Computed values

| Compound | Space group | System | Functional | Result |
|---|---|---|---|---|
| Cu(111)/LaGaO₃(010) interface | - | - | r²SCAN+rVV10 | interfacial distance 1.58 Å |
| RbLaPdO₃ | C2/m | - | r²SCAN + SOC | hole-band spin splitting 0.00 meV; linear spin-splitting coefficient for holes 0.00 eV Å; conduction band spin-splitting energy 0.00 meV; conduction-band spin-splitting coefficient α 0.00 eV Å |
| ordered Mn₂Ga₀.₅Al₀.₅ | P1̄ | interchange of one Al atom and one Ga atom, charge: 0 | DFT (r2SCAN) | total energy change on exchanging the positions of two nearby atoms 0.01 eV |
| BaLaPt₂ | P4/mmm | - | DFT (r2SCAN) | ε2 at 0.5 eV excluding the intraband (Drude) term 11; ε2 at 0.75 eV excluding the intraband (Drude) term 13; ε2 at 1 eV excluding the intraband (Drude) term 8.7; ε2 at 1.25 eV excluding the intraband (Drude) term 5.9; ε2 at 1.5 eV excluding the intraband (Drude) term 9.8; ε2 at 2 eV excluding the intraband (Drude) term 20 |
| LiMgAl3H12 | P21/c | - | r²SCAN shifted to the HSE06 gap | photon energy at which the direct absorption coefficient reaches 1 μm⁻¹ 6.33 eV; calculated absorption threshold measured from the band-gap energy 0.15 eV; photon energy at which the direct absorption coefficient reaches 10 μm⁻¹ 6.54 eV; direct-transition absorption coefficient α(589 nm) 0.00 per μm; photovoltaic efficiency limit of a 0.5 μm film from direct optical transitions 0.0 % |
| M′-type samarium orthotantalate | - | - | DFT (r2SCAN) | highest zone-centre vibrational wavenumber excluding the longitudinal-optical (LO) shift 810 cm⁻¹; position of the strongest Raman peak between 120 and 400 cm⁻¹ 275 cm⁻¹; Raman efficiency of the most intense line between 120 and 400 cm⁻¹ 107.6 10⁻⁹ per cm and steradian; integrated intensity of the strongest Raman peak between 120 and 400 cm⁻¹ relative to the whole spectrum 14 %; total Raman dS/dΩ (non-LO modes, 120–400 cm⁻¹) 282.2 10⁻⁹ per cm and steradian |
| TiVH₄ | P4/mmm | - | DFT (r2SCAN) | plasma frequency 3.56 eV; rms band velocity at the Fermi level 3.61 ×10⁵ m/s; ρ·λ 14.5 ×10⁻¹⁶ Ω m²; min. plasma freq. 2.62 eV; maximum Drude plasma frequency 3.94 eV; ρλ product along the best axis 11.7 ×10⁻¹⁶ Ω m² |
| Ba₂Ir₃ZnSn₄ | P4̄m2 | - | DFT (r2SCAN) | calculated Eg 0.0 eV |